Calculated properties

DFT-HSE06 predicts that barium hexafluorotitanate in R-3m, No. 166 has a total moment μ<sub>tot</sub> of 0.00 μB per formula unit.

r2SCAN+rVV10 gives Rb2HfF6 in P-3m1 a total moment μ<sub>tot</sub> of 0.00 μB per formula unit.